Within r2SCAN, PdGeS [Pca2_1] (evaluated at temperature T = 300 K) is found to have a cubic anharmonicity of the forces at classical thermal amplitudes as a percentage of the harmonic term of 15, a % of heat-carrying phonon scattering from 4ph processes of 3 and a percentage of κ_lat carried by phonon coherences of 0.00.
Na4Ga3Ge3O12(BH4) [P-43n] (evaluated at temperature T = 300 K) was studied in r2SCAN, where its cubic anharmonicity of the forces at classical thermal amplitudes as a percentage of the harmonic term equals 17.
Ba2B2O5 [P21/c] (at 300 K) was studied in r2SCAN, where its cubic anharmonicity of the forces at classical thermal amplitudes as a percentage of the harmonic term equals 14, its % of heat-carrying phonon scattering from 4ph processes equals 17 and its percentage of κ_lat carried by phonon coherences equals 21.
Fe3(BO3)2 [Pnnm] (evaluated at temperature T = 600 K) was studied in r2SCAN+U, where its cubic anharmonicity of the forces at classical thermal amplitudes as a percentage of the harmonic term equals 21, its % of heat-carrying phonon scattering from 4ph processes equals 11 and its percentage of κ_lat carried by phonon coherences equals 26.
Within r2SCAN+U, LaCo3O6 [C2/m] (evaluated at temperature T = 600 K) is found to have a cubic anharmonicity of the forces at classical thermal amplitudes as a percentage of the harmonic term of 18, a % of heat-carrying phonon scattering from 4ph processes of 6 and a percentage of κ_lat carried by phonon coherences of 3.
Within r2SCAN, LaAuOSe [Cmme] (evaluated at temperature T = 300 K) is found to have a cubic anharmonicity of the forces at classical thermal amplitudes as a percentage of the harmonic term of 19, a % of heat-carrying phonon scattering from 4ph processes of 19 and a percentage of κ_lat carried by phonon coherences of 4.
Al2AsP [P-4m2] (evaluated at temperature T = 300 K) was studied in r2SCAN, where its cubic anharmonicity of the forces at classical thermal amplitudes as a percentage of the harmonic term equals 16, its % of heat-carrying phonon scattering from 4ph processes equals 7 and its percentage of κ_lat carried by phonon coherences equals 0.00.
Within r2SCAN, RhSnS [P21/c] (at 300 K) is found to have a cubic anharmonicity of the forces at classical thermal amplitudes as a percentage of the harmonic term of 16, a % of heat-carrying phonon scattering from 4ph processes of 2 and a percentage of κ_lat carried by phonon coherences of 1.
Ba4TeSeS2 [P2/m] (at 600 K) was studied in r2SCAN+rVV10, where its cubic anharmonicity of the forces at classical thermal amplitudes as a percentage of the harmonic term equals 27, its % of heat-carrying phonon scattering from 4ph processes equals 14 and its percentage of κ_lat carried by phonon coherences equals 10.
tolbachite (copper dichloride) [C2/m] (evaluated at temperature T = 300 K) was studied in r2SCAN+rVV10, where its cubic anharmonicity of the forces at classical thermal amplitudes as a percentage of the harmonic term equals 21, its % of heat-carrying phonon scattering from 4ph processes equals 24 and its percentage of κ_lat carried by phonon coherences equals 2.
CsAs3O8 [C2/c] (at 600 K) was studied in r2SCAN, where its cubic anharmonicity of the forces at classical thermal amplitudes as a percentage of the harmonic term equals 18, its % of heat-carrying phonon scattering from 4ph processes equals 21 and its percentage of κ_lat carried by phonon coherences equals 32.
post-perovskite CaPtO3 (evaluated at temperature T = 600 K) was studied in r2SCAN, where its cubic anharmonicity of the forces at classical thermal amplitudes as a percentage of the harmonic term equals 19, its % of heat-carrying phonon scattering from 4ph processes equals 10 and its percentage of κ_lat carried by phonon coherences equals 3.
GeSi64 [P-43m] (evaluated at temperature T = 300 K) was studied in r2SCAN, where its cubic anharmonicity of the forces at classical thermal amplitudes as a percentage of the harmonic term equals 15 and its % of heat-carrying phonon scattering from 4ph processes equals 5.
Within r2SCAN, Na2HPO4·H2O [P-1] (at 300 K) is found to have a cubic anharmonicity of the forces at classical thermal amplitudes as a percentage of the harmonic term of 17.
Within r2SCAN, La3NS3 [Pnma] (at 600 K) is found to have a cubic anharmonicity of the forces at classical thermal amplitudes as a percentage of the harmonic term of 22, a % of heat-carrying phonon scattering from 4ph processes of 11 and a percentage of κ_lat carried by phonon coherences of 21.
octalithium silicate [P6_3cm] (evaluated at temperature T = 600 K) was studied in r2SCAN, where its cubic anharmonicity of the forces at classical thermal amplitudes as a percentage of the harmonic term equals 27, its % of heat-carrying phonon scattering from 4ph processes equals 8 and its percentage of κ_lat carried by phonon coherences equals 27.